{"compound": "CaIn2Se4", "space_group": "Cccm", "method": "r²SCAN+rVV10", "magnitude of e²qQ/h at the In site [MHz]": 152, "highest pure quadrupole resonance frequency of indium [MHz]": 24.3}
{"compound": "BaMn2BiAs", "space_group": "#107", "method": "SevenNet-0 (machine-learned potential)", "remark": "not the ground state; without LO-TO splitting", "highest optical phonon frequency at Γ [1/cm]": 265}
{"compound": "Gd4Cu2O", "space_group": "#139", "method": "r2SCAN", "average volume per atom [Å³/atom]": 22.2}
{"compound": "In2Te2Se", "space_group": "#9", "system": "Se vacancy (V_Se)", "method": "r²SCAN+rVV10 with HSE06 band edges", "free-to-bound emission linewidth at 300 K (hole capture in charge state -1) [eV]": 0.31}
{"compound": "Tl2SnS2", "space_group": "#14", "method": "r²SCAN+rVV10", "calculated direct gap Eg^dir [eV]": 0.97, "calculated band gap including spin-orbit coupling [eV]": 0.48}
{"compound": "NaCoTiO4", "space_group": "P-1", "method": "r2SCAN", "shear modulus [GPa]": 40, "Young's modulus [GPa]": 104}
{"compound": "Mg6Pd8PbAs", "space_group": "#10", "method": "r2SCAN", "average volume per atom [Å³/atom]": 16.2}
{"compound": "YAgO", "space_group": "#129", "method": "HSE06", "lowest optical phonon frequency at Γ (imaginary shown as negative) [1/cm]": 45.54}
{"compound": "Mg2ZnN2", "space_group": "#12", "system": "n-type carriers", "method": "r²SCAN + SOC", "remark": "The undoped crystal's own electrons and holes change the coefficient by 10 μV/K or more up to 10¹⁸ per cm³ at 900 K, and the second set's often at heavier doping and lower temperature too. Those values hang on the gap, and on giving electrons and holes the same relaxation time. r2SCAN usually makes a gap too narrow. HSE06 gives these bands a gap of 1.71 eV", "Seebeck coefficient (1e+18 cm⁻³ doping, 900 K) [uV/K]": -440, "Seebeck coefficient (1e+19 cm⁻³ doping, 900 K) [uV/K]": -259, "Seebeck coefficient (1e+20 cm⁻³ doping, 900 K) [uV/K]": -102}
{"compound": "Sc8MgZr2", "space_group": "#12", "method": "r2SCAN", "elastic tensor component C11 [GPa]": 101, "elastic tensor component C12 [GPa]": 50.6, "elastic tensor component C13 [GPa]": 21.4, "elastic tensor component C22 [GPa]": 71.0, "elastic tensor component C23 [GPa]": 48.5, "elastic tensor component C33 [GPa]": 103}
{"compound": "Mg5S4Te", "space_group": "#160", "method": "HSE06", "calculated direct band gap [eV]": 2.109}
{"compound": "GeMoO4", "space_group": "#12", "method": "PBEsol", "average volume per atom [Å³/atom]": 10.1}
{"compound": "CoIr3Si2", "space_group": "#26", "method": "r2SCAN", "Co-site μ_spin magnitude (incl. SOC) [Bohr magnetons]": 1.55}
{"compound": "GaSe", "space_group": "P-6m2", "system": "at 300 K", "method": "r²SCAN+rVV10", "ω at 50% κph accumulation [1/cm]": 51, "ω at 90% κph accumulation [1/cm]": 103}
{"compound": "MoSTe/PtTeSe bilayer", "method": "r²SCAN+rVV10 with HSE06 band edges", "remark": "unreliable, as it has next to no gap; this method failed a lab check: barrier for holes", "VBO (PtTeSe − MoSTe) [eV]": -0.671}
{"compound": "La8MgCu2", "space_group": "#12", "method": "r2SCAN", "N(EF) [per eV per atom]": 0.97}
{"compound": "TbOI", "space_group": "#129", "method": "HSE06", "remark": "4f levels left out", "calculated electronic band gap [eV]": 4.50}
{"compound": "CuAlGeS4(001) surface", "space_group": "#82", "system": "outermost layer Ge, subsurface 2 S, from the bulk band edges", "method": "HSE06", "CBM depth below vacuum [eV]": 2.87}
{"compound": "SrRhP", "space_group": "#198", "method": "r2SCAN", "electric field gradient Vzz at P [×10²¹ V/m²]": 1.94, "phosphorus electric field gradient (EFG) asymmetry parameter": 0.00}
{"compound": "C7H7ClO2S", "space_group": "#14", "method": "r²SCAN+rVV10", "conduction-band effective mass [m_e]": 5.70}
{"compound": "PrNi2Sn2", "space_group": "#139", "method": "r2SCAN", "average volume of praseodymium atoms by Bader partitioning [Å3]": 22.0, "average volume of nickel atoms by Bader partitioning [Å3]": 16.2, "average volume of tin atoms by Bader partitioning [Å3]": 23.8}
{"compound": "FeGa2Te4", "space_group": "#111", "system": "uniaxially strained by -1.2% along [001]", "method": "r2SCAN", "remark": "not the ground state; doubtful: the gap is so narrow that the bands may be crossed or inverted", "calculated electronic band gap [eV]": 0.07}
{"compound": "Ba2AuSnSe5", "space_group": "#36", "system": "Mössbauer hyperfine parameters of 119Sn", "method": "r²SCAN+rVV10", "Sn IS vs. CaSnO3 or SnO2 [mm/s]": 1.52, "electric quadrupole splitting at the tin nucleus [mm/s]": 0.51, "electric field gradient Vzz at Sn [×10²¹ V/m²]": -6.07, "tin electric field gradient (EFG) asymmetry parameter": 0.34}
{"compound": "Hg4SSe2Te", "space_group": "#115", "method": "Stillinger-Weber (force field)", "lowest optical phonon frequency at Γ (imaginary shown as negative) [1/cm]": 41.34}